Calculated properties

According to r2SCAN meta-GGA, Mg4ZnO5 in I4/m has a unit-cell volume of 187.6 Å³ and a number of atoms in the cell of 20.

According to r2SCAN+rVV10, CsHIF in Cm has a unit-cell volume of 240.2 Å³ and a number of formula units Z of 2.